{"compound": "orthorhombic Ba-Ca-Sn compound BaCaSn2", "space_group": "Cmcm", "method": "r2SCAN meta-GGA", "unit cell volume [Å³]": 548.3, "number of formula units Z": 4}